Calculated properties

MACE-MPA-0 (machine-learned potential) predicts that CoCdTe₂ (R3m) (remark: not the ground state) has a conventional cell volume (hexagonal axes) of 361.9 Å³, a number of formula units Z of 3 and a volume per atom of 30.16 Å³.
DFT (PBEsol) predicts that ordered MnIn₀.₅Ga₀.₅ (P4/mmm) has a conventional cell volume of 58.36 Å³, a number of atoms in the cell of 4 and a volume per atom of 14.59 Å³.
r²SCAN+U gives TiAlFeO₅ (Cmc2₁) a conventional cell volume of 345.9 Å³, a number of formula units Z of 4 and a volume per atom of 10.81 Å³.
DFT (PBEsol) gives AuAg2CuIn (R3m) a conventional cell volume (hexagonal axes) of 253.1 Å³, a number of atoms in the cell of 15 and a volume per atom of 16.87 Å³.
r²SCAN+D4 predicts that CuBaSi₂ (Cmcm) has a conventional cell volume (16 atoms) of 337.3 Å³ and a volume per atom of 21.08 Å³.
r²SCANh predicts that BiAgTe₂ (R3̄m) has a conventional cell volume (hexagonal axes, Z = 3) of 354.8 Å³ and a volume per atom of 29.57 Å³.
r²SCAN+rVV10 predicts that Au₂SrF₈ (P2/c) has a conventional cell volume (22 atoms) of 331.8 Å³.
r2SCAN meta-GGA gives Ti₄N₃ (Cmmm) a conventional cell volume of 151.1 Å³ and a number of atoms in the cell of 14.
r2SCAN meta-GGA predicts that SnCdCu₂SeS₃ (P1) has a conventional cell volume (Z = 1) of 176.0 Å³.
DFT (PBEsol) predicts that Ag₃Pt₂ (R3̄m) has a conventional cell volume (hexagonal axes, Z = 3) of 236.4 Å³.
PET-OMAD-S (machine-learned potential) predicts that MgZn3O4 (Amm2) has a conventional cell volume of 197.7 Å³ and a number of atoms in the cell of 16.
r2SCAN meta-GGA gives Ag₂Ba₃Ge₂ (C2/m) a conventional cell volume (Z = 2) of 449.0 Å³.
MACE-MPA-0 (machine-learned potential) predicts that CoMgO₂ (Pmn2₁) (remark: not the ground state) has a conventional cell volume (Z = 2) of 98.03 Å³.
PET-MAD-S 1.6 (machine-learned potential) gives SrTe (P63/mmc) a conventional cell volume of 151.7 Å³, a number of formula units Z of 2 and a volume per atom of 37.94 Å³.
r2SCAN meta-GGA gives W₃Al₄N₈ (P6₃/mmc) a conventional cell volume of 281.1 Å³, a number of formula units Z of 2 and a volume per atom of 9.370 Å³.
optB88-vdW gives NbAlSr₂O₆ (P4/mmm) a conventional cell volume of 122.8 Å³ and a number of atoms in the cell of 10.
r²SCAN+rVV10 gives VSb2Se7 (C2/m) a conventional cell volume (40 atoms) of 1042 Å³.
HSE06+D3 gives CdLiI₃ (P3m1) a conventional cell volume (5 atoms) of 162.5 Å³.
r2SCAN meta-GGA predicts that NbAs (P6̄m2) has a conventional cell volume of 35.16 Å³ and a number of atoms in the cell of 2.
PET-MAD-S 1.6 (machine-learned potential) predicts that AlGa₄BAs₆ (P3m1) has a conventional cell volume (Z = 1) of 254.9 Å³.
PET-MAD-S 1.6 (machine-learned potential) gives HfZrSr₂O₆ (Amm2) a conventional cell volume of 282.7 Å³ and a number of formula units Z of 2.
MACE-MPA-0 (machine-learned potential) gives HgMnSSe (P3m1) (remark: not the ground state) a conventional cell volume (4 atoms) of 106.9 Å³.
HSE06 hybrid DFT gives VBaAsO₆ (P312) a conventional cell volume of 122.9 Å³ and a number of atoms in the cell of 9.
vdW-DF predicts that cubic ReO₃ has a conventional cell volume (Z = 1) of 55.16 Å³.